DFT results

crystal; space group; functional; result
Ga2AlN3; F222; r²SCAN; "unit cell volume (24 atoms) 266.0 Å³; volume per atom 11.08 Å³"
Na2InYI6; R3; PET-OMAD-S (machine-learned potential); "unit cell volume (hexagonal axes) 1193 Å³; number of atoms in the cell 30"
V4AlC3 MAX phase; P6_3/mmc; r²SCAN; unit cell volume (16 atoms) 166.2 Å³
Lu2IrCoC2; Pmmm; PBE; "unit cell volume (6 atoms) 90.05 Å³; volume per atom 15.01 Å³"